Computed values

## monoclinic cobalt monogermanide in No. 12
DFT (PBE) results
unit cell volume: 217.1 Å³
number of formula units Z: 8

## TiAlSb in I4/mmm
r2SCAN meta-GGA results
unit cell volume: 233.8 Å³
number of formula units Z: 4